HSE06 gives RbUTiO5 (space group C2/c) a computed direct gap Eg^dir of 3.82 eV.
HSE06 gives K2Cd(TeO3)2 (space group R-3m) a computed direct gap Eg^dir of 4.82 eV, a computed band gap including spin-orbit coupling of 4.81 eV and a computed direct band gap with SOC of 4.81 eV.
HSE06 predicts that Sc2V4O9 (space group P-3c1) has a computed direct gap Eg^dir of 2.51 eV.
HSE06 predicts that CaRuCl6 (space group C2/m) has a computed direct gap Eg^dir of 1.92 eV.